{"formula": "sodium bismuth selenide NaBiSe2", "sg": "R-3m, rhombohedral", "xc": "HSE06 hybrid DFT", "cell volume (hexagonal axes) [Å³]": 322.8, "number of formula units Z": 3}
{"formula": "Be4TeO7", "sg": "F-43m, cubic", "xc": "r2SCAN meta-GGA", "cell volume (Z = 4) [Å³]": 435.8}